First-principles data

PBEsol+DMFT gives A15 V₃Sn (Pm3̄n, #223) (-3.6% [111] uniaxial strain) an electronic specific heat coefficient of 22.452 mJ/(mol K²).
PBEsol+DMFT gives CoSbSe₄ (C2/m, #12) an electronic specific heat coefficient of 3.522 mJ/(mol K²).
r2SCAN gives CaPd₄ZnSb₂ (R3̄m, #166) an E_above_hull of 106 meV/atom, an atomization energy per atom of 3.73 eV atom⁻¹, a total density of states (TDOS) at E_F of 0.43 per eV per atom, a band value of the electronic specific heat coefficient of 8.08 mJ/(mol K²), a theoretical density of 8.39 g cm⁻³ and a formation energy per atom including spin-orbit coupling of -0.594 eV atom⁻¹.
PBEsol+DMFT gives Mg₃Rh₂NiIn₃ (P6̄2m, #189) an electronic specific heat coefficient of 10.836 mJ/(mol K²).
r2SCAN gives Mo₄MnSiB₂ (I4/mcm, #140) an E_above_hull of 0.0 meV/atom, an atomization energy per atom of 5.81 eV atom⁻¹, a total density of states (TDOS) at E_F of 0.53 per eV per atom, a band value of the electronic specific heat coefficient of 10.00 mJ/(mol K²) and a theoretical density of 8.37 g cm⁻³.
r2SCAN gives CaPtBi (Pnma) an E_above_hull of 0.0 meV/atom, an atomization energy per atom of 4.22 eV atom⁻¹, a total density of states (TDOS) at E_F of 0.41 per eV per atom, a band value of the electronic specific heat coefficient of 2.88 mJ/(mol K²), a theoretical density of 10.26 g cm⁻³ and a formation energy per atom including spin-orbit coupling of -0.804 eV atom⁻¹.
r2SCAN+rVV10 predicts that non-crystalline Zn₂₈.₉Si₉.₆Ga₅.₃O₅₆.₁ (remark: a learned potential made the glass) has a vibrational contribution to the entropy at 300 K of 2.45 k_B per atom and a zero-point vibrational energy (ZPVE) of 72.6 meV/atom.
r2SCAN predicts that HfZrCSb (P6̄m2, #187) has an E_above_hull of 81 meV/atom, an atomization energy per atom of 6.42 eV atom⁻¹, a total density of states (TDOS) at E_F of 0.46 per eV per atom, a band value of the electronic specific heat coefficient of 4.32 mJ/(mol K²), a theoretical density of 9.47 g cm⁻³ and a formation energy per atom including spin-orbit coupling of -0.869 eV atom⁻¹.